Computed values

monoclinic BeMg3SeTe2S (Cm) by r2SCAN+D3(BJ) → mean electronic relative permittivity 5.032, long-wavelength refractive index (mean over directions) 2.243
tetragonal CsRbCdZrO4 (I-4) by DFT (PBEsol) → mean electronic relative permittivity 3.411, long-wavelength refractive index (mean over directions) 1.847, birefringence (extraordinary less ordinary index) -0.028
rhombohedral K3AuS2 (R-3c) by r2SCAN meta-GGA → mean electronic relative permittivity 3.323, long-wavelength refractive index (mean over directions) 1.823, birefringence (extraordinary less ordinary index) 0.316
cubic Ca2ScTaO6 (Fm-3m) by DFT-LDA → mean electronic relative permittivity 4.818, long-wavelength refractive index (mean over directions) 2.195, birefringence (extraordinary less ordinary index) 0.000
CaCdC4N4S4 (C2) by DFT (PBEsol) → mean electronic relative permittivity 3.611, long-wavelength refractive index (mean over directions) 1.900
K4SeTe (R-3m) by DFT (PBEsol) → mean electronic relative permittivity 3.468, long-wavelength refractive index (mean over directions) 1.862, birefringence (extraordinary less ordinary index) 0.000
orthorhombic ordered BaScAgTe2.5Se0.5 (Amm2) by r2SCAN meta-GGA (remark: doubtful) → mean electronic relative permittivity 8.929, long-wavelength refractive index (mean over directions) 2.988
Y4Te3Se4 (C2/m) by r2SCAN+D3(BJ)-ATM → mean electronic relative permittivity 7.594, long-wavelength refractive index (mean over directions) 2.756
tetragonal Rb2NbSeBrCl4 (I4mm) by r2SCAN meta-GGA → mean electronic relative permittivity 3.415, long-wavelength refractive index (mean over directions) 1.848
tetragonal BeCd3O4 (I-42m), on the lattice of BeZn3O4 by r2SCAN+D3(BJ) (remark: doubtful) → mean electronic relative permittivity 4.865, long-wavelength refractive index (mean over directions) 2.206
orthorhombic LaMoN3 (Pmc21) by DFT (PBEsol) (remark: doubtful) → mean electronic relative permittivity 14.96, long-wavelength refractive index (mean over directions) 3.868
hexagonal YScCO (P63mc) by DFT (PBEsol) (remark: doubtful) → mean electronic relative permittivity 8.909, long-wavelength refractive index (mean over directions) 2.985
monoclinic InMoO4F (C2/m) by r2SCAN+D3(BJ) → mean electronic relative permittivity 2.914, long-wavelength refractive index (mean over directions) 1.707
Cs2AgCl7 (I4/mmm), +2.4% uniaxial strain along [001], other dimensions held by DFT (PBEsol) (remark: doubtful) → mean electronic relative permittivity 5.462, long-wavelength refractive index (mean over directions) 2.337
tetragonal RbMg4Sb3 (P4/mmm) by DFT (PBEsol) (remark: doubtful) → mean electronic relative permittivity 9.404, mean lattice thermal conductivity at 300 K 1.410 W/(m K), lattice thermal conductivity across the c axis at 300 K 1.893 W/(m K), lattice thermal conductivity along the c axis at 300 K 0.445 W/(m K), mean lattice thermal conductivity at 300 K with a single isotope of each element 1.464 W/(m K), long-wavelength refractive index (mean over directions) 3.067
orthorhombic Cs2CdS2 (Ibam), +1.6% biaxial strain in the (010) plane, other dimensions held by r2SCAN+D3(BJ)-ATM → mean electronic relative permittivity 3.710, long-wavelength refractive index (mean over directions) 1.926
orthorhombic CdZnGeO4 (Imma) by DFT (PBEsol) (remark: doubtful) → mean electronic relative permittivity 4.917, mean lattice thermal conductivity at 300 K 3.695 W/(m K), mean lattice thermal conductivity at 300 K with a single isotope of each element 3.722 W/(m K), long-wavelength refractive index (mean over directions) 2.217
Zn2SnSe4 (I-4), at 3 GPa by r2SCAN+D3(BJ)-ATM → mean electronic relative permittivity 7.416, long-wavelength refractive index (mean over directions) 2.723
Cd2Mg5O7 (R3m) by DFT (PBEsol) (remark: doubtful) → mean electronic relative permittivity 3.913, long-wavelength refractive index (mean over directions) 1.978
rhombohedral HgHfCl6 (R-3) by DFT-LDA → mean electronic relative permittivity 4.695, long-wavelength refractive index (mean over directions) 2.167, birefringence (extraordinary less ordinary index) 0.086
rhombohedral CsRb2Au3Sb2 (R-3m) by DFT (PBEsol) (remark: doubtful) → mean electronic relative permittivity 9.200, long-wavelength refractive index (mean over directions) 3.033
orthorhombic LaAt3 (Cmcm) by GAM (remark: doubtful) → mean electronic relative permittivity 7.044, long-wavelength refractive index (mean over directions) 2.654
tetragonal ordered Hf0.5Ti0.5O2 (P-421m) by DFT (PBEsol) → mean electronic relative permittivity 6.154, long-wavelength refractive index (mean over directions) 2.481, birefringence (extraordinary less ordinary index) 0.141; vs experiment: Hf0.5Ti0.5O2 (orthorhombic, Pbcn): refractive index 2.2 (film, at 550 nm, annealed, XPS Hf:Ti 0.38:0.62)
Rb2PdH2 (I4/mmm) by DFT (PBEsol) (remark: doubtful) → mean electronic relative permittivity 5.468, long-wavelength refractive index (mean over directions) 2.338